{"compound": "N4ScZr4", "space_group": "I4/m", "method": "r2SCAN meta-GGA", "unit cell volume [Å³]": 241.2, "number of atoms in the cell": 18}
{"compound": "K6P5S20Yb3", "space_group": "C2/c", "method": "r²SCAN+D3", "volume of the conventional unit cell (272 atoms) [Å³]": 7485}
{"compound": "θ-CuAl2", "space_group": "I4/mcm", "method": "revPBE+D3", "cell volume V (Z = 4) [Å³]": 167.2, "volume per atom [Å³]": 13.93}
{"compound": "Co3Ni2Ru2", "space_group": "Cm", "method": "DFT (PBEsol)", "unit cell volume (14 atoms) [Å³]": 156.6, "volume per atom [Å³]": 11.19}
{"compound": "Hg2O4W", "space_group": "C2/c", "method": "r²SCAN+rVV10", "conventional cell volume [Å³]": 446.2, "number of atoms in the cell": 28}
{"compound": "CuGaOS", "space_group": "P21/c", "method": "r2SCAN meta-GGA", "unit cell volume (16 atoms) [Å³]": 268.1, "volume per atom [Å³]": 16.75}
{"compound": "MnNi5Te", "space_group": "P4/mmm", "method": "r2SCAN meta-GGA", "unit cell volume [Å³]": 92.61, "number of atoms in the cell": 7}
{"compound": "GeMn16Pb", "space_group": "C2/m", "method": "DFT (PBEsol)", "conventional cell volume [Å³]": 404.3, "number of formula units Z": 2}
{"compound": "HfNbSn", "space_group": "I4/mmm", "method": "PET-OMAD-S (machine-learned potential)", "unit cell volume (12 atoms) [Å³]": 245.5}
{"compound": "C2Nb6P5W", "space_group": "P3m1", "method": "DFT (PBEsol)", "unit cell volume [Å³]": 197.3, "number of formula units Z": 1, "volume per atom [Å³]": 14.09}
{"compound": "B2FeW", "space_group": "Pnma", "method": "r2SCAN meta-GGA", "cell volume V (Z = 4) [Å³]": 147.8, "volume per atom [Å³]": 9.240}
{"compound": "CsRb2Na3As2", "space_group": "R-3m", "method": "DFT-LDA", "volume of the unit cell (hexagonal axes) [Å³]": 827.2, "number of formula units Z": 3}